1. beta-SnB4O7, In substitutional on Sn (In(Sn)): r2SCAN with HSE06 band edges unpaired electrons (charge +1) 0.00, unpaired electrons (charge 0) 1, unpaired electrons (charge -1) 0.00
2. chalcopyrite CuInS2 [I-42d], In vacancy: r2SCAN with HSE06 band edges unpaired electrons (charge 0) 1, unpaired electrons (charge -2) 1